Hf₇Ta [Im3̄m] was studied in HISS, where its conventional cell volume equals 358.8 Å³, its number of formula units Z equals 2 and its volume per atom equals 22.43 Å³.

tetragonal yttrium niobate [I4₁/a] was studied in r²SCAN, where its conventional cell volume equals 296.8 Å³, its number of atoms in the cell equals 24 and its volume per atom equals 12.36 Å³.

Within GGA-PBEsol, Ba₂Zn [I4/mcm] is found to have a conventional cell volume of 482.6 Å³ and a number of atoms in the cell of 12.

Within r²SCAN, Sr₂OBr₂ [Ibam] is found to have a conventional cell volume (Z = 4) of 550.6 Å³.

Hf₂CuGa₅ [P4/mmm] was studied in r²SCAN, where its conventional cell volume (Z = 1) equals 128.4 Å³.

Within r2SCAN+rVV10, Sc₂GeTe₄ [P2/m] is found to have a conventional cell volume (Z = 1) of 203.4 Å³.

RbTiO(AsO4) [Pna21] was studied in r2SCAN+rVV10, where its conventional cell volume (Z = 8) equals 943.4 Å³.

Within r²SCAN, Mn₂C [P3̄1m] is found to have a conventional cell volume (Z = 3) of 93.51 Å³.

Ta₃Co₃Al₂ [R32] was studied in r²SCAN, where its conventional cell volume (hexagonal axes) equals 339.2 Å³ and its number of formula units Z equals 3.

LaAg3Sb2 [I4/mmm] was studied in r2SCAN+rVV10, where its conventional cell volume (Z = 4) equals 558.7 Å³.

Within PET-OMAD-S (machine-learned potential), SrMgSn2Se4 [Cmmm] is found to have a conventional cell volume (16 atoms) of 409.2 Å³ and a volume per atom of 25.57 Å³.

Within HSE, MgCN₂ (magnesium cyanamide) [P6₃/mmc] is found to have a conventional cell volume (Z = 2) of 87.20 Å³.